Simulation summary

rutile TiO2 in P42/mnm, F on O's site next to a vacancy of Ti by r2SCAN meta-GGA (remark: sensitive to the host's soft mode; F_O–v_Ti can rearrange into a lower defect) → lowest energy found relative to the nearest pair (charge -3, 3.49 Å apart) 0.57 eV, lowest energy found relative to the nearest pair (charge -3, 3.56 Å apart) 0.49 eV, lowest energy found relative to the nearest pair (charge -3, 4.08 Å apart) 0.47 eV, lowest energy found relative to the nearest pair (charge -3, 4.52 Å apart) 0.47 eV, lowest energy found relative to the nearest pair (charge -3, 4.57 Å apart) 0.48 eV
BaPt2Au3 in Cmmm by HSE12s → volume 21.0 Å³ per atom
NbAs (niobium arsenide) in I41md, under +3.6% shear between [100] and [001] by r2SCAN meta-GGA → lowest optical phonon at the zone centre (negative if imaginary) 147.8 cm⁻¹
Hf2(CN2)N2 in P-3m1, v_{N}, Wyckoff position 2d (1/3, 2/3, 0.61), in equilibrium with the host's decomposition products by r2SCAN with HSE06 band edges (remark: further charges may be stable) → formation energy with Fermi level at valence band top (charge -3) 14.10 eV
HfSSe, 2D form by DFT-LDA (remark: doubtful) → electron affinity 5.84 eV
cubic BaTiO3 in Pm-3m by DFT-LDA → theoretical band gap 1.79 eV [lab value: band gap 3.41 eV (thermal gap from high-temperature equilibrium conductivity (above 600 C), conductivity minimum vs PO2)]
Cu3(SeO3)2Cl2 in C2/m by r2SCAN+rVV10 shifted to the HSE06 gap → onset of direct absorption at 1 per μm 3.52 eV, theoretical onset above band gap 0.27 eV, onset of direct absorption at 10 per μm 3.64 eV, direct absorption at 589 nm 0.00 per μm, efficiency of an ideal solar cell 0.5 μm thick by direct absorption 1.1 %
orthorhombic Ba2SiO4 in Pnma, Cl on O's site, site 4c at 0.19 0.25 0.43 by HSE06 hybrid DFT (remark: further charges may be stable) → transition level above valence band (+1/-1) 4.92 eV, transition level below conduction band (+1/-1) 1.51 eV
AuS2Br in C2221 by r2SCAN+rVV10 → energy above hull 23 meV/atom, cohesive energy 2.94 eV/atom, density 5.47 g/cm³, formation energy with spin-orbit coupling -0.074 eV/atom
La3NTe3 in C2/m by r2SCAN+rVV10 and r2SCAN → mean longitudinal polar phonon 23 meV
Mg2Zn3SeS4 in I-4m2, holes by r2SCAN with spin–orbit coupling → highest power factor over relaxation time (300 K) 20 ×10¹⁰ W/(m K² s), highest power factor over relaxation time (600 K) 46 ×10¹⁰ W/(m K² s), highest power factor over relaxation time (900 K) 65 ×10¹⁰ W/(m K² s)
SrSnTe2 in R-3m by r2SCAN+rVV10 → distance to the next valence band 0.86 eV
TiRu3Ga2 in P4/mmm by r2SCAN meta-GGA → interband ε2 (0.5 eV) 27, interband ε2 (0.75 eV) 10, interband ε2 (1 eV) 7.1, interband ε2 (1.25 eV) 11, interband ε2 (1.5 eV) 10, interband ε2 (2 eV) 13
L10 MnRh in P4/mmm, on the lattice of VRh by WC → density of states within about 0.2 eV of the Fermi level 1.405 states/eV per atom, mean Fermi velocity 3.947 10⁵ m/s, spin polarisation near the Fermi level 13.95 %, largest spin moment on one atom 1.937 μB [lab value: unstrained MnRh (tetragonal CuAu (L1_0) type, P4/mmm): ordered moment 2.3 μB (for Mn, 77 K, neutron diffraction)]
Cs4TiS4 in P42/nmc by r2SCAN+rVV10 → theoretical band gap 2.91 eV
RbAcSe2 in P63/mmc by HSE06 hybrid DFT → lowest optical phonon at the zone centre (negative if imaginary) 24.38 cm⁻¹